Task: estimate the DFT (PBEsol) result for Sc2Ag5 [I4/mmm, No. 139].
Answer: volume of the unit cell 257.3 Å³ and number of formula units Z 2